First-principles data

Cr₃ScMg₂Se₈ (R3̄m) / r2SCAN / conduction-band effective mass: 1.40 m_e
aluminum/4H-SiC(0001) Schottky contact / r2SCAN with HSE06 band edges (remark: this method failed its lab check) / n-type Schottky barrier height: 1.49 eV / p-type Schottky barrier height: 1.64 eV [lab value: Al on SiC: Schottky barrier for electrons 1.3 eV (300 K, n-type, highest reported value); Al on SiC (6H): Schottky barrier for holes 1.36 eV (p-type, photoresponse)]
Rh₂NiSe₂ (Ibam) / r2SCAN / ω_p: 2.54 eV / Fermi-surface rms average of v_F: 3.18 ×10⁵ m/s / figure of merit ρ_0λ: 26.2 ×10⁻¹⁶ Ω m² / smallest intraband plasma frequency: 2.01 eV / largest principal value of ω_p: 2.89 eV / resistivity × MFP along the best axis: 20.5 ×10⁻¹⁶ Ω m²
NbLi₂S₃ (P1̄) / r2SCAN / computed E_g: 0.47 eV
Al₂EuGe (Pnma), (100) surface plane, Al termination above Al / r2SCAN / work function Φ: 3.75 eV
CuPt₃Y₂ (R3̄m), (213̄1) surface plane / r2SCAN / E_surf: 1.57 J m⁻²
Cs8AuCl3 (C2/m) / r2SCAN+rVV10 / cohesive energy: 2.33 eV per atom / mass density: 3.00 g cm⁻³ / heat of formation with spin-orbit effects included: -1.157 eV per atom
CuVF6 (P-1) / r2SCAN / computed E_g: 0.59 eV